Calculated properties

PuULiSe₄ (space group Imma, no. 74) by r2SCAN+rVV10 → uranium 6d density of states at the Fermi energy per eV per uranium atom 0.028, uranium 5f density of states at the Fermi energy per eV per uranium atom 0.65, plutonium 6d density of states at the Fermi energy per eV per plutonium atom 0.084, plutonium 5f density of states at the Fermi energy per eV per plutonium atom 0.13, selenium 4p density of states at the Fermi energy per eV per selenium atom 0.021
V₃ZrC (space group Pnma, no. 62) by r²SCAN → zirconium 4d density of states at the Fermi energy per eV per zirconium atom 0.80, vanadium 3d density of states at the Fermi energy per eV per vanadium atom 0.94, carbon 2p density of states at the Fermi energy per eV per carbon atom 0.15
PtIrTi₂ (space group Cmmm, no. 65) by r²SCAN → titanium 3d density of states at the Fermi energy per eV per titanium atom 0.98, iridium 5d density of states at the Fermi energy per eV per iridium atom 0.25, platinum 5d density of states at the Fermi energy per eV per platinum atom 0.21
In₆Sr (space group P4/nbm, no. 125) by r²SCAN → strontium 4d density of states at the Fermi energy per eV per strontium atom 0.42, indium 5s density of states at the Fermi energy per eV per indium atom 0.060, indium 5p density of states at the Fermi energy per eV per indium atom 0.27
Pd4Pt3Zn (space group C2/m) by r²SCAN → palladium 4d density of states at the Fermi energy per eV per palladium atom 1.27, platinum 5d density of states at the Fermi energy per eV per platinum atom 1.62, zinc 3d density of states at the Fermi energy per eV per zinc atom 0.015
RuTi₄Zr (space group C2/m, no. 12) by r²SCAN → zirconium 4d density of states at the Fermi energy per eV per zirconium atom 0.62, titanium 3d density of states at the Fermi energy per eV per titanium atom 0.94, ruthenium 4d density of states at the Fermi energy per eV per ruthenium atom 0.16
NiRuSi2 (space group P21) by r²SCAN → nickel 3d density of states at the Fermi energy per eV per nickel atom 0.14, ruthenium 4d density of states at the Fermi energy per eV per ruthenium atom 0.14, silicon 3p density of states at the Fermi energy per eV per silicon atom 0.051
Sr₂BaSiO (space group P4/mmm, no. 123) by r2SCAN+rVV10 → barium 5d density of states at the Fermi energy per eV per barium atom 0.014, strontium 4d density of states at the Fermi energy per eV per strontium atom 0.014, silicon 3p density of states at the Fermi energy per eV per silicon atom 0.025, oxygen 2p density of states at the Fermi energy per eV per oxygen atom 0.00